r2SCAN gives Ag3SeF in No. 14 a conventional cell volume of 357.4 Å³ and a number of formula units Z of 4.
SevenNet-l3i5 (machine-learned potential) predicts that the Ti-Cu compound TiCu in No. 166 has a conventional cell volume (hexagonal axes) of 89.57 Å³ and a number of atoms in the cell of 6.
r2SCAN gives NaMgPd3Tl in P-6m2 a conventional cell volume (6 atoms) of 122.3 Å³ and a volume per atom of 20.39 Å³.
GFN1-xTB (tight binding) gives Ga2SiO5 in No. 62 a conventional cell volume (32 atoms) of 390.9 Å³.
mBEEF predicts that Sr2SbBr in No. 166 has a conventional cell volume (hexagonal axes, Z = 3) of 456.9 Å³.
r²SCAN+rVV10 predicts that TaNCl2 in P63/m has a conventional cell volume of 567.6 Å³ and a number of atoms in the cell of 24.
vdW-DF-cx predicts that ZrSe2S in No. 11 has a conventional cell volume (8 atoms) of 176.2 Å³.
RPBE predicts that Rb2Zn3(SeO3)4 in No. 14 has a conventional cell volume (Z = 4) of 1747 Å³ and a volume per atom of 20.80 Å³.
r²SCAN+rVV10 predicts that the V-Cr-Mo-In compound V6Cr4MoIn in No. 71 has a conventional cell volume of 317.7 Å³ and a number of formula units Z of 2.
r2SCAN predicts that the strontium zirconium nitride SrZrN2 in No. 187 has a conventional cell volume (Z = 1) of 57.64 Å³.
r2SCAN predicts that the rhodium aluminum silicide Rh2Al2Si in No. 164 has a conventional cell volume of 73.80 Å³, a number of formula units Z of 1 and a volume per atom of 14.76 Å³.
PBE gives LuSI in No. 59 a conventional cell volume of 222.0 Å³ and a number of atoms in the cell of 6.
HSE06 predicts that the Ba-Mg-In compound Ba4MgIn in No. 123 has a conventional cell volume (6 atoms) of 297.4 Å³.
r2SCAN gives the scandium aluminum nitride ScAlN2 in No. 33 a conventional cell volume of 193.6 Å³ and a number of formula units Z of 4.
r2SCAN predicts that Ag2SiS3 in No. 14 has a conventional cell volume (24 atoms) of 515.8 Å³.
r²SCAN+rVV10 gives BaRh5Sb3 in Cmcm a conventional cell volume of 728.3 Å³ and a number of atoms in the cell of 36.